Simulation summary

Task: estimate the DFT-LDA result for RhNi₃Si₈ (Pm3̄m) (remark: doubtful: it includes the strain energy of another functional's geometry).
Answer: energy of mixing from NiSi2 and RhSi2 in the Fm-3m structure -20.35 meV/atom